Computed values

ordered Mg₀.₅Hg₀.₅Br (R-3m) / r2SCAN+rVV10 / calculated band gap Eg 2.6 eV
Ba₂N₃ (P-1) / r2SCAN+rVV10 / atomic volume 22 Å3/atom
WMgBa₂S₆ (Fm-3m) / PET-MAD-S 1.6 (machine-learned potential) / bulk modulus 66 GPa
In₅CaN₂ (R-3m) / r2SCAN+rVV10 / atomic volume 20 Å3/atom
Li2CN2 (I4/mmm) / PBEsol / hole effective mass (harmonic mean over directions) 1.108 m_0 / G_Hill 15.34 GPa / Hill-averaged Young's modulus 41.86 GPa / elastic tensor component C11 63.26 GPa / elastic tensor component C12 31.56 GPa
InBN₂ (P-4m2), -1% (001) biaxial strain / PBEsol / atomic volume 10 Å3/atom
B2 ScAg (Pm-3m), at 2.5 GPa / PW91 / density of states within about 0.2 eV of the Fermi energy 0.814 states/eV per atom / mean Fermi velocity ⟨vF⟩ 4.491 10⁵ m/s
cooperite (platinous sulfide), [001] axis strained by +3%, remaining dimensions unchanged / HSE06@PBE / calculated lowest direct bandgap 1.302 eV [lab value: unstrained PtS (P42/mmc): band gap = 0.64 eV (thermal gap)]
PdRb₂As₂ (Cmcm) / PBE / formation energy -0.5 eV/atom
SrTlIn (P63mc) / r²SCAN / atomic volume 31 Å3/atom
BeLiSb (Pnma) / r2SCAN with spin-orbit coupling / r2SCAN valence-band split-off energy 0.722 eV / VBM spin splitting (r2SCAN) 0.000 meV / valence-band-edge Rashba constant calculated with r²SCAN 0.00 eV Å / r²SCAN spin-splitting energy ΔE at the CBM 0.000 meV / Rashba parameter at the conduction band minimum (r2SCAN) 0.00 eV Å
Cd₂SiS₄ (I-42m), start: r²SCAN / GW (G0W0 from r2SCAN) / calculated band gap Eg 3.6 eV